Q: What does DFT-PBEsol give for CrSn2 in I4/mcm?
A: The unit cell volume (12 atoms) is 222.4 Å³ and the volume per atom is 18.53 Å³.

Task: estimate the SevenNet-0 (machine-learned potential) result for LaNiCuAl2 intermetallic in P4/nmm.
Answer: conventional cell volume (10 atoms) 182.1 Å³